DFT results

According to DFT (r2SCAN), Ba3Ir2Ga in P21/c has a resistivity times mean free path along worst axis of 139 ×10⁻¹⁶ Ω m².